First-principles data

| Compound | Space group | Case | Method | Result |
|---|---|---|---|---|
| Ti4AlBi2 | I4/mcm | - | r²SCAN | cell volume per atom 20.4 A^3/atom |
| trigonal CoPtW2P4 | P-3m1 | at the lattice parameters of CoNiW2P4 | r²SCAN | room-temperature resistivity 31.8 micro-ohm cm |